Calculated properties

rhombohedral Y2CBr2 (R-3m) | r2SCAN+rVV10 | energy above hull 0.0 meV/atom | cohesive energy 5.43 eV/atom | density 4.92 g/cm³
In3Al3P5Sb (P3m1), Pb substituting for Al (site 2 of 3), 1 in 12 | r2SCAN+SOC | density of states within about 0.4 eV of the Fermi level 0.075 states/eV per atom
monoclinic Ni3GeS4 (1 0 0) (C2), outermost layer NiGe, subsurface S and, on the other side, outermost layer S, subsurface S and 2 Ni | r2SCAN | mean surface energy 0.78 J/m² | mean tensile surface stress averaged over directions -0.1 N/m
monoclinic MgZn2(AsO4)2 (P21/c), Li_{Zn}, under the most favorable growth conditions for the defect | r2SCAN with HSE06 band edges (remark: further charges may be stable) | formation energy with Fermi level at valence band top (charge 0) 1.78 eV | formation energy with Fermi level at valence band top (charge -1) 3.31 eV
tetragonal La4Mg3Pd (P4/mmm) | r2SCAN | electrons per atom (filled shells, La 5d) 2.6 | band centre from the Fermi level (filled shells, La 5d) -1.29 eV | electrons per atom (filled shells, La 4f) 0.1 | band centre from the Fermi level (filled shells, La 4f) -1.00 eV | electrons per atom (filled shells, Pd 4d) 9.2 | band centre from the Fermi level (filled shells, Pd 4d) -3.11 eV
hexagonal Cs3AgTe (P63/m), -1.5% [0001] uniaxial strain | HSE06 | volume 50.0 Å³/atom
monoclinic LiLuW2O8 (P2/c) | r2SCAN | nearest neighbours (W–O) 1.78 Å | nearest neighbours (Li–O) 2.02 Å | nearest neighbours (Lu–O) 2.18 Å
tetragonal Rh2CoAl (P4/mmm) | r2SCAN | resistivity times mean free path along worst axis 22.6 ×10⁻¹⁶ Ω m² | spin polarisation of current 38 %
orthorhombic Zn3Be2O5 (Pna21) | r2SCAN | energy of formation -2.13 eV/atom
tetragonal K2(O2)Cl (I4/mmm) | r2SCAN shifted to the HSE06 gap | computed onset above band gap 1.73 eV | direct absorption at 589 nm 0.00 per μm | efficiency of an ideal solar cell 0.5 μm thick by direct absorption 0.9 %
hexagonal SrMgSi (P63/mmc) | r2SCAN shifted to the HSE06 gap | computed onset above band gap 0.56 eV | onset of direct absorption at 10 per μm 1.44 eV | direct absorption at 589 nm 76 per μm | efficiency of an ideal solar cell 0.5 μm thick by direct absorption 2.5 %
Nb6IrNi (Pm-3) | HSE06 | bulk modulus 223 GPa